Simulation summary

According to DFT (r2SCAN), tetragonal Zr4PtCu (space group No. 123) has an EFG V_zz (Cu) of -4.30 ×10²¹ V/m², an EFG asymmetry parameter η at the Cu site of 0.00, a magnitude of C_Q(Cu) of 22.9 MHz and a highest Cu NQR frequency of 11.4 MHz.
At the DFT (r2SCAN) level, Ba7Sn3O2 (space group Cmmm) shows an E_f of -1.41 eV/atom.
According to DFT (r2SCAN), tetragonal ordered BeCdS0.5Te1.5 (space group No. 115) has a theoretical density of 5.248 g/cm³, a mean nearest-neighbour distance of 2.523 Å, a cell parameter a of 4.124 Å, a lattice parameter c of 12.23 Å and an average of the 4 shortest interatomic distances from the Cd site of 2.781 Å.
At the DFT (r2SCAN) level, orthorhombic ordered In0.75Ga0.25Sb0.25As0.75 (space group No. 38) (under biaxial strain of +1.2% in the (100) plane) shows a frequency of the lowest Γ-point optical mode (negative values denote imaginary frequencies) of 44.48 cm-1.